crystal & space group & functional & remark & result \\
\hline
TbNa$_3$Cl$_6$ & R$\bar{3}$ & r2SCAN & 4f moments left out & magnetic moment per formula unit 0.00 μB \\
PbSn$_2$S$_{13}$ & Cm & r2SCAN+rVV10 & - & total magnetic moment per formula unit 0.00 μB \\
RbBiCdTe$_3$ & Cmcm & r2SCAN+rVV10 & - & total magnetic moment per formula unit 0.00 μB \\
Co$_3$CuNi & Cm & PBEsol & another spin order may be lower & total spin moment per formula unit 5.50 μB \\
Cs$_2$Rh$_3$Pb$_5$ & R-3m & PBE & - & magnetic moment 0.00 μB per formula unit \\
SrCoRhAs$_2$ & I-4m2 & r2SCAN & - & total magnetic moment per formula unit 0.00 μB \\
Hf$_2$Hg & I4/mmm & r2SCAN+rVV10 & - & magnetic moment 0.00 μB per formula unit \\
Ag2GeTe2Se & Cc & r2SCAN & - & total spin moment 0.00 μB/formula unit \\
Rb$_2$U$_3$NpO$_{12}$ & R-3m & r2SCAN & - & total spin moment 1.00 μB per formula unit \\
MgFeCrO$_4$ & Imma & r2SCAN+U & - & total magnetic moment 2.00 μB/formula unit \\
Ag$_2$BaS$_2$ & P-3m1 & r2SCAN+rVV10 & - & total spin moment per formula unit 0.00 μB \\
clinopyroxene ZnSiO3 & C2/c & r2SCAN & - & magnetic moment per formula unit 0.00 μB \\
Ni8Li & I4/mmm & r2SCAN+rVV10 & - & total magnetic moment 5.32 μB/formula unit \\
YSnP$_2$ & R-3m & r2SCAN & - & net moment 0.00 μB/formula unit \\
OsCl4 & Cmmm & r2SCAN+rVV10 & - & net moment per formula unit 0.00 μB \\
LiBaPb$_3$ & I4mm & r2SCAN & - & total spin moment 0.00 μB/formula unit \\